First-principles data

Compound, Symmetry, Functional, Remark, Result
MnGe3SSe3, "Cm, no. 8", r²SCAN, not the ground state, cell volume (16 atoms) 346.7 Å³
Ir6MoSi6, P6/mmm, MACE-MPA-0 (machine-learned potential), -, conventional cell volume (13 atoms) 186.5 Å³
Zn2Hg2CdTe5, "R3m, no. 160", r²SCAN, -, unit-cell volume (hexagonal axes) 1959 Å³; number of atoms in the cell 60; volume per atom 32.65 Å³
sodium lanthanum titanate (NaLaTi2O6), "Imm2, no. 44", MACE-MPA-0 (machine-learned potential), -, conventional cell volume 236.5 Å³; number of formula units Z 2
CdSr3O4, "Pm-3m, no. 221", r2SCAN+SOC, -, unit cell volume (Z = 1) 129.8 Å³
Au2HgO4, "I4_1/a, no. 88", r²SCAN, -, unit cell volume (28 atoms) 370.4 Å³
ordered InAs0.5P0.5, "Pmc2_1, no. 26", GFN1-xTB (tight binding), -, cell volume V (8 atoms) 218.0 Å³
SnZrGe2O8, "C222, no. 21", MACE-MPA-0 (machine-learned potential), -, unit-cell volume 307.6 Å³; number of atoms in the cell 24
In3Ca2, "Fdd2, no. 43", r²SCAN, -, volume of the conventional unit cell 1132 Å³; number of formula units Z 8
Ni3Cu2S4, "C2, no. 5", r2SCAN+rVV10, -, cell volume 270.5 Å³; number of formula units Z 2; volume per atom 15.03 Å³
RbAsS6, P21/m, r2SCAN+rVV10, -, unit cell volume 439.7 Å³; number of atoms in the cell 16
HfTeSe, "P3m1, no. 156", r²SCAN, -, unit cell volume (3 atoms) 88.44 Å³
PbCdCa, "P-62m, no. 189", r²SCAN, -, unit-cell volume (Z = 3) 249.3 Å³
niobium mononitride (NbN), "Fm-3m, no. 225", r²SCAN, -, unit-cell volume 88.11 Å³; number of atoms in the cell 8
ordered AlP0.2As0.8, "R3m, no. 160", PET-OMat-S (machine-learned potential), -, "unit cell volume (hexagonal axes, 30 atoms) 689.7 Å³; volume per atom 22.99 Å³"
Al2GeS4, Cccm, r²SCAN, -, conventional cell volume 586.6 Å³; number of atoms in the cell 28